Calculated properties

Crystal  Symmetry  Theory  Remark  Result
Ti2MoAl  Fm-3m  r²SCAN  -  electron-phonon coupling constant λ 0.417; electrons' mean free path at 300 K 4.027 nm
intermetallic HfTiMo6  Cmmm  r²SCAN  -  electron-phonon coupling constant λ 0.392; electrons' mean free path at 300 K 9.228 nm
Hf4AgGaN2 (hafnium silver gallium nitride)  P-6m2  PBEsol  doubtful  electron-phonon coupling constant λ 0.417
intermetallic Li3Ga  Fm-3m  PBEsol  doubtful: two programs disagree under PBEsol  electron-phonon coupling constant λ 0.592